Calculations on CsK3Se (#221) with DFT-PBE yield a volume of the unit cell (5 atoms) of 295.2 Å³. Calculations on Sn2PbSi (#11) with DFT-r2SCAN yield a conventional cell volume of 260.2 Å³ and a number of formula units Z of 2. Calculations on NaFeS3 (R-3) with r2SCANh yield a cell volume V (hexagonal axes, Z = 6) of 569.1 Å³ and a volume per atom of 18.97 Å³. Calculations on C12H12CrO6 (#146) with r2SCAN+rVV10 yield a unit cell volume (hexagonal axes) of 883.5 Å³ and a number of atoms in the cell of 93. With vdW-DF-cx, we obtain for AgSi2P3 (#44) a unit cell volume of 236.4 Å³ and a number of formula units Z of 2. Calculations on BaPdPtIn5 (Imm2) with DFT-r2SCAN yield a unit cell volume of 391.4 Å³ and a number of formula units Z of 2. Calculations on alpha-NbO2 (I41/a) with MACE-MPA-0 (machine-learned potential) yield a conventional cell volume of 1175 Å³, a number of formula units Z of 32 and a volume per atom of 12.23 Å³. With PET-OMat-S (machine-learned potential), we obtain for Pd2LiAg3H4 (#38) a unit cell volume of 226.3 Å³, a number of formula units Z of 2 and a volume per atom of 11.32 Å³. With DFT-r2SCAN, we obtain for GaAl3N4 (#121) a conventional cell volume of 170.6 Å³ and a number of formula units Z of 2. With DFT-r2SCAN, we obtain for Mg3TeO6 (#206) a volume of the unit cell of 869.6 Å³ and a number of atoms in the cell of 80. With r2SCAN+rVV10, we obtain for Ba2CaAg2S4 (C2/m) a unit-cell volume (Z = 2) of 436.1 Å³ and a volume per atom of 24.23 Å³. With vdW-DF2, we obtain for Li2MgSnTe4 (#10) a volume of the unit cell (8 atoms) of 239.7 Å³. Calculations on YbHF (P-62m) with DFT-r2SCAN yield a cell volume V of 112.9 Å³, a number of atoms in the cell of 9 and a volume per atom of 12.54 Å³. With rev-vdW-DF2, we obtain for YAlB2N4 (#156) a unit cell volume (Z = 1) of 75.24 Å³ and a volume per atom of 9.404 Å³. Calculations on Ni3Pt (#139) with DFT-PBE yield a unit cell volume of 97.60 Å³ and a number of atoms in the cell of 8. With DFT-r2SCAN, we obtain for BaMgNH (R-3m) a unit cell volume (hexagonal axes) of 406.8 Å³ and a number of formula units Z of 6.